Task: estimate the DFT-r2SCAN result for SrNiCuAl5 (Imm2).
Answer: ε2^inter(0.5 eV) 34, ε2^inter(0.75 eV) 31, ε2^inter(1 eV) 23, ε2^inter(1.25 eV) 21, ε2^inter(1.5 eV) 19 and ε2^inter(2 eV) 25

Task: estimate the DFT-r2SCAN result for Tb4CoCd (F-43m).
Answer: ε2^inter(3 eV) 12 and ε2^inter(5 eV) 4.8

Task: estimate the DFT-r2SCAN result for PtCu6Zn2 (C2/m).
Answer: ε2^inter(0.5 eV) 112, ε2^inter(0.75 eV) 50, ε2^inter(1 eV) 27, ε2^inter(1.25 eV) 14, ε2^inter(1.5 eV) 8.5 and ε2^inter(2 eV) 7.4

Q: What does DFT-r2SCAN give for SrNi2Zn (R3m)?
A: The ε2^inter(0.5 eV) is 18, the ε2^inter(0.75 eV) is 17, the ε2^inter(1 eV) is 20, the ε2^inter(1.25 eV) is 15, the ε2^inter(1.5 eV) is 17 and the ε2^inter(2 eV) is 14.

Task: estimate the DFT-r2SCAN result for HfTi2Rh3 (P4/mmm).
Answer: ε2^inter(0.5 eV) 75, ε2^inter(0.75 eV) 47, ε2^inter(1 eV) 34, ε2^inter(1.25 eV) 31, ε2^inter(1.5 eV) 26 and ε2^inter(2 eV) 19

Q: What does DFT-r2SCAN give for TiCo4Al3 (I4/mmm)?
A: The ε2^inter(0.5 eV) is 19, the ε2^inter(0.75 eV) is 14, the ε2^inter(1 eV) is 15, the ε2^inter(1.25 eV) is 18, the ε2^inter(1.5 eV) is 20 and the ε2^inter(2 eV) is 15.

Q: What does r2SCAN+rVV10 give for KUS2 (R-3m)?
A: The ε2^inter(0.5 eV) is 16, the ε2^inter(0.75 eV) is 6.7, the ε2^inter(1 eV) is 4.7, the ε2^inter(1.25 eV) is 2.8, the ε2^inter(1.5 eV) is 4.7 and the ε2^inter(2 eV) is 1.3.

Task: estimate the DFT-r2SCAN result for CaMgNi (Pnma).
Answer: ε2^inter(0.5 eV) 65, ε2^inter(0.75 eV) 46, ε2^inter(1 eV) 37, ε2^inter(1.25 eV) 28, ε2^inter(1.5 eV) 25 and ε2^inter(2 eV) 18

Task: estimate the r2SCAN+rVV10 result for AgTe2Se3 (Immm).
Answer: ε2^inter(3 eV) 8.9 and ε2^inter(5 eV) 2.5

Task: estimate the r2SCAN+rVV10 result for La6CBi2N (Fm-3m).
Answer: ε2^inter(3 eV) 10 and ε2^inter(5 eV) 9.5

Q: What does DFT-r2SCAN give for MgHf2Ir3 (P4/mmm)?
A: The ε2^inter(0.5 eV) is 40, the ε2^inter(0.75 eV) is 38, the ε2^inter(1 eV) is 27, the ε2^inter(1.25 eV) is 20, the ε2^inter(1.5 eV) is 18 and the ε2^inter(2 eV) is 21.

Task: estimate the DFT-r2SCAN result for Hf4GaSnN2 (P-6m2).
Answer: ε2^inter(3 eV) 16 and ε2^inter(5 eV) 7.0

Task: estimate the DFT-r2SCAN result for MgPd6Sb (P4/mmm).
Answer: ε2^inter(3 eV) 12 and ε2^inter(5 eV) 5.6

Q: What does DFT-r2SCAN give for ScCu (Pnma)?
A: The ε2^inter(3 eV) is 9.2 and the ε2^inter(5 eV) is 7.4.

Q: What does DFT-r2SCAN give for VNi4Zn (C2/m)?
A: The ε2^inter(3 eV) is 13 and the ε2^inter(5 eV) is 7.3.

Task: estimate the DFT-r2SCAN result for MgPdZn (Cmcm).
Answer: ε2^inter(0.5 eV) 53, ε2^inter(0.75 eV) 63, ε2^inter(1 eV) 47, ε2^inter(1.25 eV) 31, ε2^inter(1.5 eV) 19 and ε2^inter(2 eV) 9.9

Q: What does DFT-r2SCAN give for Ca7Ag3N2 (Cmmm)?
A: The ε2^inter(3 eV) is 6.8 and the ε2^inter(5 eV) is 3.6.

Task: estimate the DFT-r2SCAN result for Ga3Sn (I4/mmm).
Answer: ε2^inter(3 eV) 6.8 and ε2^inter(5 eV) 1.3

Q: What does DFT-r2SCAN give for Sr2Pd4Ga3Si (P-4m2)?
A: The ε2^inter(3 eV) is 4.9 and the ε2^inter(5 eV) is 5.1.

Q: What does DFT-r2SCAN give for Pt2TiIn (Pmmn)?
A: The ε2^inter(3 eV) is 18 and the ε2^inter(5 eV) is 9.3.

Task: estimate the DFT-r2SCAN result for YSc2Ir9 (R-3m).
Answer: ε2^inter(3 eV) 18 and ε2^inter(5 eV) 9.0

Task: estimate the DFT-r2SCAN result for La2Ir3Pd2B4 (Fmmm).
Answer: ε2^inter(3 eV) 11 and ε2^inter(5 eV) 9.6

Q: What does DFT-r2SCAN give for Y3Au2Ga (P4/mmm)?
A: The ε2^inter(3 eV) is 11 and the ε2^inter(5 eV) is 6.1.

Q: What does DFT-r2SCAN give for Nb2Cr3Ga (R-3m)?
A: The ε2^inter(0.5 eV) is 77, the ε2^inter(0.75 eV) is 59, the ε2^inter(1 eV) is 55, the ε2^inter(1.25 eV) is 45, the ε2^inter(1.5 eV) is 38 and the ε2^inter(2 eV) is 32.